First-principles data

According to r2SCAN+rVV10, Fm-3m KCl(100) on Fm-3m SnF3(100) has an ideal work of separation of 0.259 J/m2, a closest atomic contact across the interface of 2.54 Å and a potential step due to the interface dipole of -1.08 eV.
At the r2SCAN+rVV10 level, TlBr(110)/InGaO3(11-20) shows an ideal work of separation of 0.74 J/m2, a closest atomic contact across the interface of 2.54 Å and a potential step due to the interface dipole of -0.05 eV.
According to r2SCAN+rVV10, MoSi-terminated Mo3Si(001) (A15 type) with a Mo(110) overlayer has an ideal work of separation of 4.81 J/m2, a work of adhesion (limited to the metal's work of cohesion) of 4.81 J/m2, a Young contact angle θ_Y of 65 ° and an equilibrium interfacial distance d_0 of 2.15 Å.
At the r2SCAN+rVV10 level, ZrAl3(001)/Na2Se(111) (remark: this method failed a lab check: work of separation) shows an ideal work of separation of 0.538 J/m2.
According to r2SCAN+rVV10, Pm-3m ScRh3(110) on P42/mnm IrO2(100) has an ideal work of separation of 3.42 J/m2, a closest atomic contact across the interface of 2.00 Å and a contact potential difference of -2.35 eV.
At the r2SCAN+rVV10 level, LaGa2(10-12)/RuAs2(101) (remark: this method failed a lab check: work of separation) shows an ideal work of separation of 2.47 J/m2.
According to r2SCAN+rVV10, Ni3Sn4(001)/BaSnO3(100) (remark: this method failed a lab check: work of separation) has an ideal work of separation of 1.52 J/m2.
At the r2SCAN+rVV10 level, R-3m Ge4As2Te7(0001) on Pm-3m Mg3NF3(100) shows an ideal work of separation of 0.35 J/m2, a closest atomic contact across the interface of 3.33 Å and a potential step due to the interface dipole of 0.25 eV.
At the r2SCAN+rVV10 level, BaHBr(101)/MoSe2(0001) shows an ideal work of separation of 0.211 J/m2, a closest atomic contact across the interface of 3.32 Å and a potential step due to the interface dipole of 0.161 eV.
According to r2SCAN+rVV10, Al5C3N(0001)/GeSb2Te4(0001) has an ideal work of separation of 0.388 J/m2, a closest atomic contact across the interface of 3.17 Å and a potential step due to the interface dipole of -0.566 eV.
At the r2SCAN+rVV10 level, Ta2B(001)/Zr3Te(100) shows an ideal work of separation of 3.22 J/m2, a closest atomic contact across the interface of 2.33 Å and a contact potential difference of 2.12 eV.
At the r2SCAN+rVV10 level, CuAl(001)/BaO2(001) (remark: this method failed a lab check: work of separation) shows an ideal work of separation of 4.60 J/m2.